Calculated properties

We ran PET-OMat-S (machine-learned potential) on Mg6LaTi in P4/mmm (remark: not the ground state) and found that its bulk modulus is 43 GPa. We ran r²SCAN on BiIn$_2$V$_9$ in P$\bar{3}$c1, No. 165 and found that its mean atomic volume is 16.3 Å3/atom. When CrP2O7 in P-1 is calculated with r2SCAN+U, the theoretical density is 2.83 g/cm3 and the decomposition energy ΔE$_d$ (compound minus competing phases) is 28 meV per atom. We ran GGA-PBEsol on CuNb$_2$CS$_2$ in P3m1, No. 156 ((11$\bar{2}$0) in-plane biaxial strain of -1%) and found that its minimum optical phonon frequency ω$_{min}$ at the Γ point (imaginary modes negative) is 100.7 1/cm. When Ag in dilute solid solution in Heusler MnCo$_2$Si in Fm$\bar{3}$m, No. 225 is calculated with r²SCAN (remark: it replaces Co; with a chemical potential of -0.57 eV for the replaced atom), the E$_{sol}$ relative to the pure solute element is 1.79 eV. We ran r2SCAN+rVV10 on the cubic CsF (100)/rhombohedral Cs$_2$O (0001) interface and found that its separation work is 0.167 J m-2, its minimum atom–atom distance between film and substrate is 3.30 Å and its interface dipole potential step ΔV is -0.472 eV. When amorphous Sb–Te (24 at.% Sb and 76 at.% Te) is calculated with r2SCAN with HSE06's shift (remark: a learned potential made the glass), the index of refraction at 1550 nm is 4.906. When CaBiNiO5 in P21/c is calculated with r2SCAN+U, the abs(C$_Q$) for Bi is 233 MHz, the Bi NQR frequency ν$_{NQR}$ (highest line) is 36.6 MHz, the principal EFG component V$_{zz}$ at the Ni site is -13.6 ×10²¹ V/m², the EFG asymmetry (Ni) is 0.28, the abs(C$_Q$) for Ni is 53.3 MHz and the Ni NQR frequency ν$_{NQR}$ (highest line) is 27.0 MHz. We ran r²SCAN on iron-nickel-boron glass (50 at.% Fe, 25 at.% Ni and 25 at.% B) (remark: a learned potential made the glass) and found that its mass per unit volume is 7.56 g/cm3. We ran HSE on RbMnAuCl6 in C2 and found that its theoretical energy gap is 2.02 eV. When Al$_3$Cu$_2$Ca in P6/mmm, No. 191 is calculated with GGA-PBEsol, the c$_{33}$ is 200.8 GPa, the c$_{44}$ is 70.08 GPa, the Drude plasma energy ħω_p averaged over directions is 5.454 eV, the basal-plane Drude plasma energy ħω_p is 5.432 eV, the intraband plasma frequency ω$_p$ (E ∥ c) is 5.496 eV and the orientation-averaged ρλ product is 14.45 10⁻¹⁶ Ω m². We ran r2SCAN+rVV10 on monolayer MoSe2 on Ta2Se and found that its work per unit area to rigidly separate the interface is 0.360 J m-2, its monolayer–substrate separation is 3.33 Å, its contact work function is 3.76 eV and its vacuum-level shift ΔE$_{vac}$ upon sheet adsorption is 0.333 eV. We ran r²SCAN on Al$_2$Ni$_9$Fe in P4/mmm, No. 123 and found that its hyperbolic bandwidth is 0.00 eV and its avg. Im ε$_{inter}$ for λ from 800 to 2500 nm is 53. When Ga$_2$In$_3$B$_2$As$_7$ in R3m, No. 160 is calculated with PET-OMAD-S (machine-learned potential), the modulus of rigidity (Hill average) is 31.19 GPa, the aggregate Young's modulus Y (VRH) is 80.91 GPa, the c$_{11}$ is 101.4 GPa, the c$_{12}$ is 46.15 GPa, the c$_{13}$ is 38.68 GPa and the c$_{33}$ is 154.9 GPa. We ran RPBE on CaIrO3 in Cmcm and found that its formation enthalpy is -1.50 eV atom⁻¹. When In$_4$Rh in P4/mmm, No. 123 is calculated with r²SCAN, the n(Rh 4d) per atom summed over filled states is 8.5, the Rh 4d-band center vs. E$_F$ (occupied states) is -2.48 eV, the n(In 5s) per atom summed over filled states is 1.1, the In 5s-band center vs. E$_F$ (occupied states) is -5.54 eV, the n(In 5p) per atom summed over filled states is 1.8 and the In 5p-band center vs. E$_F$ (occupied states) is -3.12 eV. When BeP$_2$ in P4$_1$2$_1$2, No. 92 is calculated with r²SCAN, the principal EFG component V$_{zz}$ at the Be site is 0.109 ×10²¹ V/m², the EFG asymmetry (Be) is 0.83, the abs(C$_Q$) for Be is 0.140 MHz and the Be NQR frequency ν$_{NQR}$ (highest line) is 0.077 MHz. When PNF$_2$ in Cmc2$_1$, No. 36 is calculated with r2SCAN+rVV10, the conduction-band effective mass is 0.58 m_e. We ran r²SCAN on a vacancy of Ga next to interstitial H in beta-Ga2O3 in C2/m (remark: v_Ga–H_i can rearrange into a lower defect) and found that its (−/2−) CTL above the VBM is 1.33 eV. When In$_2$Cu$_2$O$_5$ in P2/c, No. 13 is calculated with r2SCAN+U, the formation enthalpy is -1.43 eV atom⁻¹. We ran HSE06 + spin-orbit coupling on Cu$_3$TlSe$_2$ in C2/m, No. 12 and found that its Seebeck coefficient along the maximum-conductivity direction at zero doping and T = 300 K is 391 uV/K, its Seebeck coefficient along the maximum-conductivity direction at zero doping and T = 600 K is 182 uV/K, its Seebeck coefficient along the maximum-conductivity direction at zero doping and T = 900 K is 93 uV/K, its S (undoped, second-best conducting axis, 300 K) is -1109 uV/K, its S (undoped, second-best conducting axis, 600 K) is -631 uV/K and its S (undoped, second-best conducting axis, 900 K) is -441 uV/K. We ran r²SCAN on CaCN$_2$ in R$\bar{3}$m, No. 166 and found that its principal EFG component V$_{zz}$ at the Ca site is 2.13 ×10²¹ V/m², its EFG asymmetry (Ca) is 0.00, its abs(C$_Q$) for Ca is 2.10 MHz, its Ca NQR frequency ν$_{NQR}$ (highest line) is 0.451 MHz, its principal EFG component V$_{zz}$ at the C site is -4.27 ×10²¹ V/m² and its EFG asymmetry (C) is 0.00. When SmPdAl in Pnma is calculated with r²SCAN, the mean atomic volume is 20.5 Å3/atom. When La$_2$(HPO$_3$)$_3$·H$_2$O (100) in C2/c, No. 15 (HO termination above H) is calculated with r²SCAN, the position of filled surface states above the valence band edge is 0.27 eV and the mean in-plane tensile surface stress is 0.4 N/m. We ran r2SCAN+U on BiMg2CrO6 in Cmcm (remark: has imaginary modes; may be too low, without LO-TO splitting) and found that its phonon cut-off frequency ν$_{max}$ is 972 1/cm. We ran r²SCAN on IrScBa$_2$O$_6$ in Fm$\bar{3}$m, No. 225 and found that its Curie temp. is 241 K, its T$_{MFA}$ is 323 K, its Weiss constant θ is 323 K and its total magnon bandwidth W$_{mag}$ is 129 meV. When RuFeLa in Imma, No. 74 is calculated with r2SCAN + spin-orbit coupling, the m$_{orb}$(La) for M ∥ a is -0.002 μ_B and the m$_{orb}$(Fe) for M ∥ a is 0.049 μ_B. When CoNi$_3$F$_8$ in C222, No. 21 is calculated with HSE, the largest sphere-integrated Co moment magnitude is 2.65 μ_B and the largest sphere-integrated Ni moment magnitude is 1.76 μ_B. We ran r²SCAN on Sr2Pt2Al3 in C2/m and found that its unit-cell parameter a is 11.47 Å, its unit cell dimension b is 4.185 Å, its lattice parameter c is 7.550 Å, its theoretical density is 6.897 g/cm3, its average nearest-neighbor distance ⟨d$_{NN}$⟩ is 2.724 Å and its lattice angle β of the conventional cell is 120.9 deg. When Cd3Zn5S6Se2 in P3m1 is calculated with r2SCAN+D3(BJ) (remark: doubtful: it includes the strain energy of another functional's geometry), the formation enthalpy is -0.88 eV atom⁻¹. We ran r2SCAN with HSE06's shift on amorphous As–Se (19 at.% As and 81 at.% Se) (remark: a learned potential made the glass; this method failed a lab check: Tauc gap, between like materials) and found that its theoretical Tauc optical gap is 1.515 eV. We ran r²SCAN on Ru$_3$NiP$_2$ in Pmc2$_1$, No. 26 and found that its principal EFG component V$_{zz}$ at the Ni site is -1.53 ×10²¹ V/m², its EFG asymmetry (Ni) is 0.91, its abs(C$_Q$) for Ni is 6.01 MHz and its Ni NQR frequency ν$_{NQR}$ (highest line) is 3.39 MHz.